Computed values

Calculations on antifluorite magnesium plumbide with PET-OMAD-S (machine-learned potential) yield a cell volume V (12 atoms) of 318.1 Å³.
With HSE06 hybrid DFT, we obtain for LaCmCl6 (P-6) a unit cell volume of 208.6 Å³ and a number of atoms in the cell of 8.
With r2SCAN+D3(BJ)-ATM, we obtain for Bi2SbGaS6 (R3m) a unit cell volume (hexagonal axes, Z = 3) of 717.2 Å³.
Calculations on Sr2CaGe2N2 (P21/m) with r2SCAN meta-GGA yield a cell volume V (Z = 2) of 298.5 Å³ and a volume per atom of 21.32 Å³.
With PET-MAD-S 1.6 (machine-learned potential), we obtain for Sc5Bi4Te (I4/m) a volume of the unit cell of 539.5 Å³, a number of atoms in the cell of 20 and a volume per atom of 26.98 Å³.
With PET-OMAD-S+D3(BJ) (machine-learned potential), we obtain for ZnSb2Se (R3m) a unit-cell volume (hexagonal axes, 12 atoms) of 315.3 Å³ and a volume per atom of 26.28 Å³.
Calculations on InB3P4 (Cm) with MS1 yield a volume of the conventional unit cell (Z = 2) of 307.6 Å³.
With r2SCAN meta-GGA, we obtain for GdPdTl (P-62m) a conventional cell volume of 203.6 Å³ and a number of formula units Z of 3.
With MS0, we obtain for TaTi2Al4 (I4/mmm) a unit cell volume of 227.8 Å³, a number of atoms in the cell of 14 and a volume per atom of 16.27 Å³.
Calculations on AuInTe2 (I-42d) with PET-OMAD-S (machine-learned potential) yield a conventional cell volume (16 atoms) of 525.8 Å³.
With r2SCAN+rVV10, we obtain for platinum(II) iodide (PtI2) (I41/a) a unit cell volume (Z = 8) of 759.4 Å³ and a volume per atom of 31.64 Å³.
Calculations on Cd3HgTe4 (R3m) with DFT-LDA yield a unit cell volume (hexagonal axes) of 798.0 Å³ and a number of atoms in the cell of 24.